Simulation summary

We ran r²SCAN on TiNb2Pt (P42/mmc) and found that its E_above_hull is 12 meV per atom, its cohesive energy is 6.38 eV/atom, its total DOS at the Fermi energy is 0.62 per eV per atom, its bare Sommerfeld coefficient is 5.80 mJ/(mol K²), its ρ_calc is 10.56 g/cm^3 and its formation energy with SOC is -0.576 eV/atom.
We ran r²SCAN on SrIr2GeSi (I4mm) and found that its E_above_hull is 0.0 meV per atom, its cohesive energy is 5.77 eV/atom, its total DOS at the Fermi energy is 0.24 per eV per atom, its bare Sommerfeld coefficient is 2.80 mJ/(mol K²), its ρ_calc is 10.33 g/cm^3 and its formation energy with SOC is -0.827 eV/atom.
When Ca3Ir4Al7 (C2/m) is calculated with r²SCAN, the E_above_hull is 113 meV per atom, the cohesive energy is 4.99 eV/atom, the total DOS at the Fermi energy is 0.41 per eV per atom, the bare Sommerfeld coefficient is 13.6 mJ/(mol K²), the ρ_calc is 7.01 g/cm^3 and the formation energy with SOC is -0.700 eV/atom.
When Zr3SnN2 (P63/mmc) is calculated with r²SCAN, the E_above_hull is 42 meV per atom, the cohesive energy is 6.44 eV/atom, the total DOS at the Fermi energy is 0.29 per eV per atom, the bare Sommerfeld coefficient is 4.08 mJ/(mol K²), the ρ_calc is 7.54 g/cm^3 and the formation energy with SOC is -1.458 eV/atom.
When NiAs-type FeSb (P63/mmc) is calculated with r²SCAN, the E_above_hull is 90 meV per atom, the cohesive energy is 3.52 eV/atom, the total DOS at the Fermi energy is 0.51 per eV per atom, the bare Sommerfeld coefficient is 2.42 mJ/(mol K²), the ρ_calc is 7.99 g/cm^3 and the formation energy with SOC is 0.092 eV/atom. As measured, it has a density of 8.05 g/cm³ (hexagonal, X-ray diffraction) and a formation enthalpy of -10 kJ/mol (298 K).
We ran r²SCAN on Y2RhAgGa4 (Amm2) and found that its E_above_hull is 45 meV per atom, its cohesive energy is 4.17 eV/atom, its total DOS at the Fermi energy is 0.40 per eV per atom, its bare Sommerfeld coefficient is 7.52 mJ/(mol K²) and its ρ_calc is 7.46 g/cm^3.
We ran r²SCAN on Zr6RuRh (I4/mmm) and found that its E_above_hull is 38 meV per atom, its cohesive energy is 6.10 eV/atom, its total DOS at the Fermi energy is 0.81 per eV per atom, its bare Sommerfeld coefficient is 15.28 mJ/(mol K²) and its ρ_calc is 7.73 g/cm^3.
When Fe2Pd3Ag (P4/mmm) is calculated with r²SCAN, the E_above_hull is 15 meV per atom, the cohesive energy is 4.19 eV/atom, the total DOS at the Fermi energy is 0.70 per eV per atom, the bare Sommerfeld coefficient is 9.84 mJ/(mol K²) and the ρ_calc is 10.28 g/cm^3.
We ran r²SCAN on Sc4Rh2Pd3 (P-3m1) and found that its E_above_hull is 104 meV per atom, its cohesive energy is 5.25 eV/atom, its total DOS at the Fermi energy is 0.52 per eV per atom, its bare Sommerfeld coefficient is 11.07 mJ/(mol K²) and its ρ_calc is 7.71 g/cm^3.
We ran r²SCAN on HfPd6Al (P4/mmm) and found that its E_above_hull is 13 meV per atom, its cohesive energy is 5.08 eV/atom, its total DOS at the Fermi energy is 0.30 per eV per atom, its bare Sommerfeld coefficient is 5.60 mJ/(mol K²), its ρ_calc is 11.54 g/cm^3 and its formation energy with SOC is -0.759 eV/atom.
We ran r²SCAN on MgIr2Ga3 (Cmmm) and found that its E_above_hull is 75 meV per atom, its cohesive energy is 4.54 eV/atom, its total DOS at the Fermi energy is 0.26 per eV per atom, its bare Sommerfeld coefficient is 3.66 mJ/(mol K²), its ρ_calc is 9.63 g/cm^3 and its formation energy with SOC is -0.444 eV/atom.
When La2IrGa7 (P-4m2) is calculated with r²SCAN, the E_above_hull is 85 meV per atom, the cohesive energy is 4.11 eV/atom, the total DOS at the Fermi energy is 0.37 per eV per atom, the bare Sommerfeld coefficient is 8.8 mJ/(mol K²), the ρ_calc is 8.06 g/cm^3 and the formation energy with SOC is -0.620 eV/atom.
When YTi4Rh5 (P4/mmm) is calculated with r²SCAN, the E_above_hull is 16 meV per atom, the cohesive energy is 5.82 eV/atom, the total DOS at the Fermi energy is 0.79 per eV per atom, the bare Sommerfeld coefficient is 18.6 mJ/(mol K²) and the ρ_calc is 8.35 g/cm^3.
We ran r²SCAN on LaRuPtGe2 (P4/nmm) and found that its E_above_hull is 3 meV per atom, its cohesive energy is 5.63 eV/atom, its total DOS at the Fermi energy is 0.42 per eV per atom, its bare Sommerfeld coefficient is 5.00 mJ/(mol K²), its ρ_calc is 10.14 g/cm^3 and its formation energy with SOC is -0.888 eV/atom.
When Ba4AgBi8 (Pmm2) is calculated with r2SCAN+rVV10, the E_above_hull is 44 meV per atom, the cohesive energy is 3.21 eV/atom, the total DOS at the Fermi energy is 0.30 per eV per atom, the bare Sommerfeld coefficient is 9.2 mJ/(mol K²), the ρ_calc is 8.44 g/cm^3 and the formation energy with SOC is -0.723 eV/atom.
We ran r2SCAN+rVV10 on Ba3BiO (Pm-3m) and found that its E_above_hull is 25 meV per atom, its cohesive energy is 4.17 eV/atom, its total DOS at the Fermi energy is 0.53 per eV per atom, its bare Sommerfeld coefficient is 6.30 mJ/(mol K²), its ρ_calc is 6.67 g/cm^3 and its formation energy with SOC is -1.741 eV/atom.
We ran r²SCAN on Ir2TiIn (P4/mmm) and found that its E_above_hull is 50 meV per atom, its cohesive energy is 5.98 eV/atom, its total DOS at the Fermi energy is 0.37 per eV per atom, its bare Sommerfeld coefficient is 3.52 mJ/(mol K²), its ρ_calc is 14.28 g/cm^3 and its formation energy with SOC is -0.623 eV/atom.
We ran r²SCAN on Pd3Au (Pmmn) and found that its E_above_hull is 27 meV per atom, its cohesive energy is 3.96 eV/atom, its total DOS at the Fermi energy is 1.13 per eV per atom, its bare Sommerfeld coefficient is 10.60 mJ/(mol K²), its ρ_calc is 13.7 g/cm^3 and its formation energy with SOC is -0.037 eV/atom.
We ran r2SCAN+rVV10 on BaPd2Bi (Pmmn) and found that its E_above_hull is 19 meV per atom, its cohesive energy is 4.08 eV/atom, its total DOS at the Fermi energy is 0.45 per eV per atom, its bare Sommerfeld coefficient is 4.28 mJ/(mol K²), its ρ_calc is 8.84 g/cm^3 and its formation energy with SOC is -0.637 eV/atom.
We ran r²SCAN on Sc8RhSn2 (Immm) and found that its E_above_hull is 77 meV per atom, its cohesive energy is 4.52 eV/atom, its total DOS at the Fermi energy is 0.68 per eV per atom, its bare Sommerfeld coefficient is 17.6 mJ/(mol K²), its ρ_calc is 4.74 g/cm^3 and its formation energy with SOC is -0.506 eV/atom.
We ran r²SCAN on CaCo2 (Fd-3m) and found that its E_above_hull is 181 meV per atom, its cohesive energy is 3.66 eV/atom, its total DOS at the Fermi energy is 0.70 per eV per atom, its bare Sommerfeld coefficient is 4.98 mJ/(mol K²) and its ρ_calc is 5.59 g/cm^3.
When CaPd5Bi2 (I4/mmm) is calculated with r²SCAN, the E_above_hull is 83 meV per atom, the cohesive energy is 3.76 eV/atom, the total DOS at the Fermi energy is 0.45 per eV per atom, the bare Sommerfeld coefficient is 8.40 mJ/(mol K²), the ρ_calc is 10.68 g/cm^3 and the formation energy with SOC is -0.330 eV/atom.
When Ti6C3ON2 (C2/m) is calculated with r²SCAN, the E_above_hull is 4 meV per atom, the cohesive energy is 6.94 eV/atom, the total DOS at the Fermi energy is 0.32 per eV per atom, the bare Sommerfeld coefficient is 9.0 mJ/(mol K²) and the ρ_calc is 5.16 g/cm^3.
When Hf3RhGe3 (C2/m) is calculated with r²SCAN, the E_above_hull is 34 meV per atom, the cohesive energy is 5.93 eV/atom, the total DOS at the Fermi energy is 0.39 per eV per atom, the bare Sommerfeld coefficient is 6.44 mJ/(mol K²), the ρ_calc is 11.58 g/cm^3 and the formation energy with SOC is -0.762 eV/atom.
When Y8P4Se3 (C2/m) is calculated with r²SCAN, the E_above_hull is 41 meV per atom, the cohesive energy is 5.46 eV/atom, the total DOS at the Fermi energy is 0.43 per eV per atom, the bare Sommerfeld coefficient is 15.3 mJ/(mol K²) and the ρ_calc is 4.85 g/cm^3.
We ran r²SCAN on HfMoSn (I4mm) and found that its E_above_hull is 80 meV per atom, its cohesive energy is 5.27 eV/atom, its total DOS at the Fermi energy is 0.13 per eV per atom, its bare Sommerfeld coefficient is 0.93 mJ/(mol K²), its ρ_calc is 11.34 g/cm^3 and its formation energy with SOC is -0.186 eV/atom.
We ran r²SCAN on Fr4NaCd3F12 (Im-3m) and found that its E_above_hull is 0.0 meV per atom, its total DOS at the Fermi energy is 0.34 per eV per atom, its bare Sommerfeld coefficient is 16.0 mJ/(mol K²), its ρ_calc is 6.67 g/cm^3 and its formation energy with SOC is -2.609 eV/atom.
We ran r²SCAN on CaLa4Zn5 (P4/mmm) and found that its E_above_hull is 13 meV per atom, its cohesive energy is 2.83 eV/atom, its total DOS at the Fermi energy is 0.77 per eV per atom, its bare Sommerfeld coefficient is 18.1 mJ/(mol K²) and its ρ_calc is 5.87 g/cm^3.
We ran r²SCAN on Sr6Ca2Mg (P42/mnm) and found that its E_above_hull is 55 meV per atom, its cohesive energy is 1.82 eV/atom, its total DOS at the Fermi energy is 1.16 per eV per atom, its bare Sommerfeld coefficient is 24.66 mJ/(mol K²) and its ρ_calc is 2.37 g/cm^3.
When DyZn12 (I4/mmm) is calculated with r²SCAN, the E_above_hull is 0.0 meV per atom, the total DOS at the Fermi energy is 0.18 per eV per atom, the bare Sommerfeld coefficient is 5.5 mJ/(mol K²) and the ρ_calc is 8.04 g/cm^3.
When CuAu2Zn8 (C2/m) is calculated with r²SCAN, the E_above_hull is 51 meV per atom, the cohesive energy is 2.16 eV/atom, the total DOS at the Fermi energy is 0.25 per eV per atom, the bare Sommerfeld coefficient is 6.5 mJ/(mol K²), the ρ_calc is 9.79 g/cm^3 and the formation energy with SOC is -0.120 eV/atom.
When SrMgAu2Sn (I-4m2) is calculated with r²SCAN, the E_above_hull is 74 meV per atom, the cohesive energy is 3.38 eV/atom, the total DOS at the Fermi energy is 0.56 per eV per atom, the bare Sommerfeld coefficient is 6.55 mJ/(mol K²), the ρ_calc is 8.59 g/cm^3 and the formation energy with SOC is -0.673 eV/atom.